Simulation summary

We ran r²SCAN on SnAuMg2La (space group I4mm, tetragonal) and found that its high-energy cut-off of the phonon spectrum is 35 meV.